Computed values

Q: What does r2SCAN give for K<sub>2</sub>Na<sub>3</sub>P<sub>3</sub>O<sub>10</sub> (C2/c)?
A: The electron Frohlich coupling is 3.96, the electron polaron binding is 190 meV, the electron polaron mass is 1.4 m_e, the hole Frohlich coupling is 11.0 and the mean longitudinal polar phonon is 45 meV.